We ran r²SCAN shifted to the HSE06 gap on tetragonal CuAl<sub>3</sub>P<sub>2</sub>Se<sub>2</sub> (No. 115) and found that its refractive index n (λ → ∞) is 2.59, its clamped-ion dielectric permittivity ε(∞) is 6.70, its refractive index at a wavelength of 589 nm is 2.76, its birefringence in the long-wavelength limit is 0.053, its double refraction for 589 nm light is 0.068 and its direct-transition absorption onset at α = 1 × 10⁴ cm⁻¹ is 2.62 eV. When a cubic strontium oxide (100)/tetragonal tin monoxide (001) stack is calculated with r²SCAN+rVV10 with HSE06 band edges, the valence band offset (SrO relative to SnO) is -0.890 eV and the conduction band offset (SrO relative to SnO) is 3.64 eV. We ran r²SCAN+rVV10 on monoclinic Ge<sub>2</sub>AsS<sub>2</sub> (No. 12) and found that its mean Bader effective charge Q<sub>B</sub> of Ge is 0.81 e, its mean Bader effective charge Q<sub>B</sub> of As is -0.13 e and its mean Bader effective charge Q<sub>B</sub> of S is -0.75 e. We ran r²SCAN with HSE06 band edges on a PdIn/AlGaN<sub>2</sub>(0001) Schottky contact (remark: this method failed its lab check) and found that its Schottky barrier Φ<sub>n</sub> is 1.74 eV and its Schottky barrier Φ<sub>p</sub> is 2.44 eV. When antisite Si on the O site (SiO) in glassy Hf–Si–N–O (18.2 at.% Hf, 18.2 at.% Si, 18.2 at.% N and 45.5 at.% O) (site average) is calculated with HSE06 hybrid DFT (remark: this method missed its lab check in oxides; a learned potential made the glass; often inside a band), the E<sub>t</sub> − E<sub>V</sub>, vertical transition -1 → -2 is 4.32 eV and the unrelaxed charge transition level, energy below E<sub>CBM</sub>, -1 → -2 in the -1 geometry is 0.09 eV. When monoclinic YO(OH) is calculated with r2SCAN meta-GGA, the E_above_hull is 0.0 meV atom⁻¹, the cohesive energy per atom is 5.90 eV atom⁻¹ and the D<sub>calc</sub> is 4.58 g/cc. When tetragonal Ba<sub>2</sub>SrInN (No. 123) is calculated with GGA-PBEsol, the density of states within about 0.2 eV of the Fermi energy is 1.205 states/eV per atom, the Voigt–Reuss–Hill shear modulus is 16.81 GPa, the polycrystalline Young's modulus (Hill) is 43.36 GPa, the elastic modulus C<sub>11</sub> is 44.33 GPa, the elastic modulus C<sub>12</sub> is 29.39 GPa and the elastic modulus C<sub>13</sub> is 24.11 GPa. When Cs2NpBr2Cl4 (I4/mmm) is calculated with r²SCAN+rVV10, the calculated energy gap is 1.7 eV. We ran r²SCAN+U on monoclinic VPO<sub>4</sub> (No. 9) and found that its distance between the nearest phosphorus and oxygen atoms is 1.50 angstrom and its distance between the nearest vanadium and oxygen atoms is 2.00 angstrom. We ran r2SCAN meta-GGA on Cs2TlAlF6 (Fm-3m) and found that its distance between the nearest aluminum and fluorine atoms is 1.82 angstrom, its distance between the nearest thallium and fluorine atoms is 2.70 angstrom and its distance between the nearest cesium and fluorine atoms is 3.23 angstrom. When HfZr8 (I4/mmm) is calculated with r2SCAN meta-GGA, the ΔE<sub>f</sub> is 0.1 eV atom⁻¹. We ran r2SCAN meta-GGA on monoclinic Yb<sub>2</sub>AmTaO<sub>6</sub> (No. 14) and found that its Fermi-level DOS including spin-orbit effects is 1.18 per eV per atom.